Crystal; Space group; Method; Result
CuSiO3·H2O dioptase; -; AM05; unit cell volume (hexagonal axes, Z = 18) 1437 Å³
triclinic PbBi2O4; P-1; r2SCAN+rVV10; "volume of the conventional unit cell (Z = 2) 264.2 Å³; volume per atom 18.87 Å³"
AuAsTe; P-1; DFT (PBEsol); "unit cell volume 144.5 Å³; number of formula units Z 2; volume per atom 24.08 Å³"
cubic Tm4Rh3IrH6; Im-3m; r2SCAN meta-GGA; conventional cell volume (Z = 2) 345.5 Å³
tetragonal ZrOS; P4/nmm; WC; unit cell volume (Z = 2) 81.31 Å³
triclinic MgHgGeSiAsP3; P1; r2SCAN meta-GGA; "unit cell volume 177.6 Å³; number of formula units Z 1"
monoclinic Pt5Pd; P2/m; DFT (PBEsol); "unit-cell volume 90.61 Å³; number of atoms in the cell 6"
MnCo2; P-3m1; DFT (PBE); "unit cell volume 31.12 Å³; number of formula units Z 1"